Simulation summary

Within r2SCAN + spin-orbit coupling, electrons in CsC4O3N2H4I [P-1] (remark: The electrons are so heavy that they may hop rather than move in bands, which the calculation assumes) is found to have a highest power factor normalised by the relaxation time at room temperature of 1.3 ×10¹⁰ W/(m K² s), a highest power factor normalised by the relaxation time at 600 K of 0.99 ×10¹⁰ W/(m K² s) and a highest power factor normalised by the relaxation time at 900 K of 0.78 ×10¹⁰ W/(m K² s). Li4ZnReO6 [No. 5] was studied in r2SCAN, where its Re NQCC (absolute value) equals 246 MHz and its highest nuclear quadrupole resonance frequency of rhenium equals 73.7 MHz. Ag2ZnSb [No. 12] was studied in r2SCAN+rVV10, where its E_f equals 0.00 eV atom⁻¹. Within r2SCAN, Cs2KMoBrF5 [No. 107] ((001)-plane biaxial strain: +3%) (remark: without LO-TO splitting) is found to have an ω_max(Γ) of 474 cm⁻¹.